Calculated properties

| Crystal | Space group | Theory | Result |
|---|---|---|---|
| orthorhombic Ca7TiN6 | No. 72 | DFT-r2SCAN | shear modulus 49.3 GPa; Young's modulus 125 GPa; Poisson ratio 0.27; density 2.99 g/cm³; hydrostatic bulk modulus 90.3 GPa; universal anisotropy index 0.26 |
| orthorhombic Y3Mg2RhIr2Sn | No. 38 | DFT-r2SCAN | shear modulus 35.8 GPa; Young's modulus 96.1 GPa; Poisson ratio 0.34; density 8.19 g/cm³; hydrostatic bulk modulus 102 GPa; universal anisotropy index 0.43 |
| triclinic CuFe2V3O12 | No. 2 | r²SCAN+U | shear modulus 34 GPa; Young's modulus 88 GPa |
| Ra2Ru3O8 | C2/m | DFT-r2SCAN | shear modulus 29 GPa; Young's modulus 81 GPa |